Calculated properties

Calculations on CaZnGa [P-6m2] (wavelength: 633, thickness: 10) with PBEsol, from the optical spectrum yield an intraband plasma frequency of 5.52 eV.

Calculations on B$_2$O$_3$-I with r²SCAN yield a highest piezoelectric coupling k² for thickness-longitudinal vibration of 0.5 %, a maximum longitudinal piezoelectric strain coefficient of 1.5 pC/N, a piezoelectric coefficient e$_{33}$ along the direction of its maximum of 0.20 C/m2, a highest e$_{31}$,f of a substrate-clamped film of 0.27 C/m2, a maximum longitudinal piezoelectric voltage coefficient of 33.0 mV m/N and a maximum energy harvesting figure of merit e$_{31}$,f²/ε of 1.7 GPa.

With PBE, we obtain for zinc-blende CdTe [F-43m] (+1% biaxial strain in the (001) plane) a hole effective mass (harmonic mean over directions) of 0.133 m_e, a strain energy per atom of 0.755 meV atom⁻¹ and an average in-plane stress (σ$_{xx}$ + σ$_{yy}$)/2 (tensile > 0) of 0.378 GPa. As measured, unstrained CdTe (F-43m) has a hole mass of 0.72 m_e.

Calculations on Mg$_2$SiO$_4$ [Fd-3m] with PBEsol (remark: doubtful) yield a hole effective mass (harmonic mean over directions) of 2.639 m_e.

With PBEsol with the coupling to phonons, we obtain for ZrCl [P-3m1] a Sommerfeld coefficient of 7.54 mJ/(mol K²).

Calculations on CaSn4 [I4/m] with r²SCAN yield a volumetric mass density of 6.19 g/cc, an E$_{compound}$ − E$_{competing}$ phases of 142 meV atom⁻¹, a cohesive energy of the solid of 3.21 eV/atom and a Fermi-level density of states of 0.44 per eV per atom.

Calculations on ThZrBi [I4/mmm] with r2SCAN+rVV10 yield a volumetric mass density of 10.52 g/cc, an E$_{compound}$ − E$_{competing}$ phases of 10 meV atom⁻¹, a cohesive energy of the solid of 5.49 eV/atom and a Fermi-level density of states of 0.73 per eV per atom.

Calculations on Li2SrMnF6 [R3] with r2SCAN+U, at 0 K, by one route yield a P$_{sp}$ of 39.2 μC/cm².